Simulation summary

Cs2LiGaF6 [P-3m1] by r2SCAN → strongest infrared line wavenumber 477 cm-1, integrated IR intensity (strongest peak) 703 km/mol, total infrared intensity 2013 km/mol, highest polar LO phonon frequency 573 cm-1
KTe [Pbam] by B3LYP → calculated direct band gap 2.003 eV